DFT results

| Formula | Space group | Theory | Remark | Result |
|---|---|---|---|---|
| MoSSe | P-6m2, no. 187 | GFN1-xTB (tight binding) | doubtful: it relaxed to a cell whose proportions differ from the given one's by over 8% | cell volume 113.9 Å³; number of atoms in the cell 6 |
| Al3BP4 | P-43m, no. 215 | PET-OMat-S (machine-learned potential) | - | cell volume 146.8 Å³; number of formula units Z 1 |